DFT results

Q: What does r2SCAN give for tetragonal GaTi2Si (P4/mbm, no. 127)?
A: The formation energy is -0.67 eV atom⁻¹.

Q: What does r2SCAN give for tetragonal Sn2Pd8Ge (P4/mmm, no. 123)?
A: The formation energy is -0.51 eV atom⁻¹.

Task: estimate the PBE+D3 result for α-ThSi2-type LaSi2 (I41/amd).
Answer: formation energy -0.73 eV atom⁻¹
Measurements on it find a formation enthalpy of -44.4 kcal/mol, or -0.642 eV/atom (298 K).

Task: estimate the SevenNet-l3i5 (machine-learned potential) result for orthorhombic Pt2TiSc (Pmma, no. 51).
Answer: formation energy -1.09 eV atom⁻¹

Q: What does r2SCAN give for Cs2KYbF6 (Fm-3m)?
A: The formation energy is -3.48 eV atom⁻¹.

Task: estimate the r2SCAN result for orthorhombic Zn3Mg8Sr3 (Immm, no. 71).
Answer: formation energy -0.07 eV atom⁻¹

Q: What does r2SCAN give for Sr3Y2P4 (C2/m)?
A: The formation energy is -1.48 eV atom⁻¹.

Q: What does mBEEF give for Ti4CdAu (P4/mmm) (1 + 1 superlattice) (remark: doubtful: it includes the strain energy of another functional's geometry)?
A: The formation energy is -0.27 eV atom⁻¹.

Q: What does r2SCAN+D3(BJ) give for an ultrathin sheet of monoclinic TaNaBr6 (C2/m, no. 12) (1 layer thick)?
A: The formation energy is -1.36 eV atom⁻¹.

Task: estimate the PBEsol result for orthorhombic Ni5Mn (Cmmm, no. 65).
Answer: formation energy -0.05 eV atom⁻¹

Q: What does r2SCAN give for monoclinic Sc5YN6 (C2/m, no. 12)?
A: The formation energy is -2.11 eV atom⁻¹.

Q: What does r2SCAN give for orthorhombic Rh4SbTe3 (Cmcm, no. 63)?
A: The formation energy is -0.38 eV atom⁻¹.